Simulation summary

Formula & Space group & Theory & Remark & Magnetic moment per formula unit [μB] \\
\hline
SnMnNP & P3m1 & DFT (PBE) & another spin order may be lower & 2.17 \\
CsPd14AgBS2 & P1 & r2SCAN meta-GGA & - & 0.00 \\
reidite (zirconium(IV) silicate) & I41/a & r2SCAN meta-GGA & - & 0.00 \\
intermetallic ThPt3Be2 & P6/mmm & DFT (PBEsol) & - & 0.00 \\